| crystal | symmetry | method | remark | total magnetic moment per formula unit [μB] |
|---|---|---|---|---|
| La2Mn2Ge2N | C2/m, no. 12 | r²SCAN | - | 0.00 |
| VSe2 | P63/mmc, no. 194 | r²SCAN | other calculations of this phase find no net moment | 1.03 |